r2SCAN meta-GGA predicts that Cs4RbPu3O12 in I4/mmm, no. 139 has an energy above the ground-state hull of 10 meV per atom, an atomization energy per atom of 4.80 eV atom⁻¹, a density of 7.09 g/cm³ and a formation energy with SOC of -2.502 eV atom⁻¹.
r2SCAN meta-GGA predicts that MnNi6Ir2 in P-1, no. 2 has a shear elastic modulus of 105 GPa, a Young's modulus of 271 GPa, a ν of 0.29, a density of 12.4 g/cm³, a bulk modulus −V(∂P/∂V) of 219 GPa and an elastic anisotropy index Aᵁ of 0.90.
HSE06 hybrid DFT predicts that W2AgCuAl8 in P312, no. 149 (remark: doubtful: it includes the strain energy of another functional's geometry) has a formation energy of 0.03 eV atom⁻¹.
r2SCAN meta-GGA gives SrAu10Sn in Pmmm, no. 47 a density of states at the Fermi energy including spin-orbit interaction of 0.40 per eV per atom.
HSE06 + SOC gives electrons in AgRhS2 in R-3m a 900 K Seebeck coefficient when doped to 1e+18 carriers per cubic centimeter of -660 uV/K, a 900 K Seebeck coefficient when doped to 1e+19 carriers per cubic centimeter of -462 uV/K, a 900 K Seebeck coefficient when doped to 1e+20 carriers per cubic centimeter of -269 uV/K and a 900 K Seebeck coefficient when doped to 1e+21 carriers per cubic centimeter of -114 uV/K.
PET-MAD-S 1.6 (machine-learned potential) gives BeHgSi2P4 in I-4, no. 82 a compression modulus of 89 GPa.
r²SCAN+rVV10 gives 49.5Ta2O5·16.2La2O3·14.4Nb2O5·19.8HfO2 glass (remark: a learned potential made the glass) a constant-volume specific heat (harmonic approximation, 500 K) of 0.370 J g⁻¹ K⁻¹ and a constant-volume specific heat (harmonic approximation, 600 K) of 0.383 J g⁻¹ K⁻¹.
r²SCAN+rVV10 predicts that CuCd2GaSe4 in I-42m, no. 121 has a wavenumber shift per unit pressure of the highest-lying mode of 6.1 cm-1/GPa, a Grüneisen parameter of the highest-frequency mode of 1.61, a minimum of −∂ln ω_i/∂ln V over modes with ω_i ≥ 50 cm-1 of -0.6 and a B_0 of 62 GPa.
r2SCAN meta-GGA predicts that Sr4CaO5 in I4/m, no. 87 has a m_e* (DOS) of 1.2 m_0, an effective density of states for electrons at T = 300 K of 3.2e+19 cm⁻³, an energy separation to the next conduction band of 0.78 eV, a hole effective mass of 1.5 m_0, a valence band DOS mass of 4.5 m_0 and an effective density of states at the valence band edge at 300 K of 2.4e+20 cm⁻³.
r²SCAN+rVV10 predicts that C14H4N2O8Zn2 in P42/mnm, no. 136 has a formation energy of -0.57 eV atom⁻¹.
LAK gives Cs2Ba2PAs in P4mm an atomic volume of 45.3 Å³ per atom.
r²SCAN+rVV10 predicts that KNaZrSe3 in C2/c, no. 15 has an energy above the ground-state hull of 59 meV per atom, an atomization energy per atom of 4.20 eV atom⁻¹ and a density of 3.70 g/cm³.
r²SCAN with HSE06 band edges gives Mg on Cu's site in Cu2Al2SeS3 in C2 (in the growth that favours it most) a formation energy for E_F in the middle of the band gap of 0.85 eV.
r2SCAN meta-GGA predicts that HfCoNiPt in Pmmm, no. 47 has an interband contribution to ε_2 at 0.5 eV of 19, an interband contribution to ε_2 at 0.75 eV of 20, an interband contribution to ε_2 at 1 eV of 21, an interband contribution to ε_2 at 1.25 eV of 23, an interband contribution to ε_2 at 1.5 eV of 25 and an interband contribution to ε_2 at 2 eV of 37.
r²SCAN+rVV10 gives Si76H24 glass (at.%, mass density 2.329 g cm⁻³) (remark: a learned potential made the glass) a Cahill-Pohl minimum thermal conductivity at 300 K of 1.1 W m⁻¹ K⁻¹, a κ_min (Cahill-Pohl, high-T limit) of 1.4 W m⁻¹ K⁻¹, a longitudinal acoustic (LA) sound velocity v_LA of 7.45 km/s and a shear wave velocity of 4.12 km/s.
r²SCAN+rVV10 gives Na3La2UTe6 in C2/m, no. 12 an electron effective mass at 21° from [101] of 0.45 m_0, an electron effective mass along the b axis of 0.47 m_0 and an electron effective mass at 21° from [10−1] of 0.55 m_0.
r2SCAN meta-GGA predicts that CuPS3 in P42/mnm, no. 136 (absolute temperature 300 K) has a frequency at which the normalised accumulated lattice thermal conductivity reaches 50% of 38 1/cm and a frequency at which the normalised accumulated lattice thermal conductivity reaches 90% of 61 1/cm.
r2SCAN meta-GGA gives Rb3KBa2Cu2 in P-3m1, no. 164 a compression modulus of 7 GPa.
PBE0 predicts that an Y–Y defect pair (Y_Ca–Y_Ca) in calcium fluoride in Fm-3m, no. 225 has a pairing energy (isolated defects minus complex) for Y_Ca (q = +1) + Y_Ca (q = +1) → (Y_Ca–Y_Ca) (q = +2) of -0.51 eV.
r2SCAN meta-GGA predicts that the (111) facet of LiCa2ZnN in P4/mmm, no. 123 has a surface energy per unit area of 0.41 J/m^2.
r²SCAN+rVV10 with HSE06 band edges predicts that hexagonal ZrTe(10-10) deposited on cubic ZnRh2O4(100) (remark: this method failed a lab check: a barrier's change between two metals on one substrate) has an electron injection barrier of 1.46 eV and a hole injection barrier of 1.47 eV.
r2SCAN meta-GGA predicts that Li3Mn2PaSe6 in C2/m, no. 12 has a net spin moment of 0.00 μ_B/atom.
r²SCAN+rVV10 predicts that C6H24Cl6N3Sb in P-1, no. 2 has an electron effective mass along [1−10] of 3.5 m_0.
r2SCAN meta-GGA gives silver antimony selenide in I41/amd, no. 141 an ε_1 at 633 nm of 6.7 and an imaginary part of the relative permittivity at 633 nm of 21.
r²SCAN+U+rVV10 gives TlCuScCl6 in C2, no. 5 an average net Bader charge per Tl atom of 0.80 e, an average net Bader charge per Cu atom of 1.03 e, an average net Bader charge per Sc atom of 2.01 e and an average net Bader charge per Cl atom of -0.64 e.
r²SCAN+rVV10 predicts that RbAgBrCl in Cmcm, no. 63 has a formation energy of -1.34 eV atom⁻¹.
r2SCAN meta-GGA gives Hf6Co4SiGe5 in Cm, no. 8 an atomic volume of 15.7 Å³ per atom.
r2SCAN meta-GGA gives SrLa2MgCo in P4/mmm, no. 123 a width of the energy range where the principal components of Re ε differ in sign of 0.00 eV and an interband ε_2 averaged over 800–2500 nm of 34.
r2SCAN meta-GGA predicts that Rh2PdSb in P4/mmm, no. 123 has a formation energy of -0.27 eV atom⁻¹.
r2SCAN meta-GGA predicts that the (061) facet of Zr8Bi in Cmcm, no. 63 has a surface energy per unit area of 1.52 J/m^2.
r²SCAN+rVV10 predicts that Mg3Al2Se6 in R-3m, no. 166 has a compression modulus of 43 GPa.
r2SCAN meta-GGA predicts that Sr2Ru2As2N in C2/m, no. 12 has a colour parameter L* of 73, a CIELAB a* of -3, a CIELAB b* of 4 and a C* of 5.